DFT results

Q: What does r2SCAN give for GeRuS (Pmn2_1) (at 300 K)?
A: The lattice thermal conductivity along the a axis within a single 100 nm grain is 6.4 W/(m K), the κL ∥ b (within one 100 nm grain) is 8.0 W/(m K) and the lattice contribution to the thermal conductivity along c within one grain of size 100 nm is 8.9 W/(m K).

Task: estimate the r2SCAN+rVV10 result for Zn3BeTe4 (I-42m) (at 300 K).
Answer: lattice thermal conductivity along the a axis within a single 100 nm grain 5.8 W/(m K), κL ∥ b (within one 100 nm grain) 5.8 W/(m K) and lattice contribution to the thermal conductivity along c within one grain of size 100 nm 4.8 W/(m K)